{"compound": "TiNb4Mo3", "space_group": "Pmmm", "method": "r2SCAN", "r2SCAN Fermi-surface spread of the superconducting gap Δk, including any spin-orbit correction [%]": 59, "clean-limit λL (r2SCAN, SOC-corrected where applicable) [nm]": 43, "ξ0 (clean limit, r2SCAN + any SOC correction) [nm]": 88, "λ × mean-squared phonon energy from r2SCAN (SOC correction included, if any) [meV²]": 283, "logarithmic average phonon frequency ω_log in r2SCAN, including any spin-orbit correction [meV]": 18.1}
{"compound": "Sc2MgO", "space_group": "R-3m", "method": "r2SCAN", "r2SCAN Fermi-surface spread of the superconducting gap Δk, including any spin-orbit correction [%]": 91, "clean-limit λL (r2SCAN, SOC-corrected where applicable) [nm]": 76, "ξ0 (clean limit, r2SCAN + any SOC correction) [nm]": 499, "λ × mean-squared phonon energy from r2SCAN (SOC correction included, if any) [meV²]": 393, "logarithmic average phonon frequency ω_log [meV]": 24.3}